When a (0001) slab of Nb6Zr13C18O2 (space group R-3m, No. 166) (slab: large) is calculated with r2SCAN meta-GGA, the Ead of F using r²SCAN is 0.82 eV.